compound  symmetry  system  theory  remark  result
intermetallic TaNbTi  Imma, no. 74  -  DFT-r2SCAN  -  calculated electronic band gap 0.00 eV
ZrTeSe₄ in bilayer form  -  -  r²SCAN+rVV10  -  kn 50.3 GPa/nm; ks 14.5 GPa/nm; gap between the layers' outermost nuclei 2.99 Å
Pb₂Sb₂O₇  C2/m, no. 12  on the lattice of Ca2Sb2O7  SevenNet-0 (machine-learned potential)  -  minimum optical phonon frequency ω_min at the Γ point (imaginary modes negative) -74.47 1/cm
CaSr₃Sb₂O₉  P2₁/c, no. 14  -  DFT-r2SCAN  -  NN Sb–O separation 1.93 Å; NN Ca–O separation 2.25 Å; NN Sr–O separation 2.48 Å
lanthanum nickel silicide (LaNi₉Si₃)  C2/m, no. 12  -  DFT-r2SCAN  -  ε2^inter(3 eV) 11; ε2^inter(5 eV) 7.8
C₁₆H₁₀HgN₄O₂  P-1, no. 2  -  r²SCAN+rVV10  -  energy above the hull (EAH) 249 meV per atom; atomisation energy per atom 5.28 eV/atom; crystallographic density Dx 2.45 g/cm^3; E_form (SOC) -0.057 eV/atom
KFe3(SeO4)2(OH)6  R-3m  -  r²SCAN+U  -  u_rms of Se along c at 298 K 0.072 Å; Se RMS displacement ⊥ c at 298 K 0.085 Å; u_rms of O along c at 298 K 0.103 Å; O RMS displacement ⊥ c at 298 K 0.107 Å
TaRu (110) deposited on Y₆WO₁₂ (10-11)  -  -  r²SCAN+rVV10  -  shortest film–substrate distance 1.90 Å; interface dipole potential step ΔV 3.52 eV
CrMoSiO6  P42nm  -  r²SCAN+U  without LO-TO splitting  ω_max(Γ) 856 1/cm
lanthanum indium oxide (La₃InO₆)  Cmc2₁, no. 36  native O interstitial  DFT-HSE06  -  trap level Et − Ev (+2/0) 0.86 eV; trap depth Ec − Et (+2/0) 3.42 eV; trap level Et − Ev (0/-2) 2.22 eV; trap depth Ec − Et (0/-2) 2.06 eV
SrPtZn  P-6m2  (11-20) surface, 4.3 Å film  DFT-r2SCAN  doubtful  density of states within about 0.2 eV of the Fermi energy 0.345 states/eV per atom
Ga₅InTe₃Se₃  Cm, no. 8  -0.5% biaxial strain in the (001) plane  rev-vdW-DF2  -  harmonic average of the effective mass of holes over crystal directions 0.271 m_e